Simulation summary

Crystal; Symmetry; System; Functional; Remark; Result
zinc-blende GaAs; -; Te_As–Si_As; r2SCAN; -; E_bind ((Si_As–Te_As)× formed from Si_As′ + Te_As•, isolated defects minus complex) 0.29 eV
Bi3In5S12; C2/m; In on Bi's site, site 4i at 0.45 0 0.29; r2SCAN with HSE06 band edges; further charges may be stable; "(0/2−) defect level above the top of the valence band 1.71 eV; (0/2−) defect level below the bottom of the conduction band 0.38 eV"
Ga4InSr5; P4/mmm; -; r2SCAN; -; formation energy from the elements -0.4 eV atom⁻¹
Au9Pt2Pd; P4/mmm; -; r2SCAN; -; "Pd 4d partial density of states at the Fermi level per eV per Pd atom 0.23; Pt 5d partial density of states at the Fermi level per eV per Pt atom 0.31; Au 5d partial density of states at the Fermi level per eV per Au atom 0.15"
SnInCuSe4; Imma; -; r2SCAN+rVV10; -; "average Bader volume per Cu atom 16.0 Å3; average Bader volume per In atom 16.3 Å3; average Bader volume per Sn atom 17.1 Å3; average Bader volume per Se atom 29.4 Å3"
Zn3HgTe4; Pmn2_1; V_Zn center, 2a position (0, 0.83, 0.5), optimal growth conditions for forming this defect; r2SCAN+rVV10 with HSE06 band edges; -; "formation energy at the VBM for charge state +2 1.96 eV; formation energy at the VBM for charge state +1 1.46 eV; formation energy at the VBM for charge state 0 1.20 eV; formation energy at the VBM for charge state -1 1.70 eV; formation energy at the VBM for charge state -2 1.99 eV"
Al3GaIn3P7; R3m; -; AM05; -; calculated bandgap 1.2 eV
Cu2F5; P-1; -; r2SCAN; -; net magnetization 0.0 Bohr magnetons per atom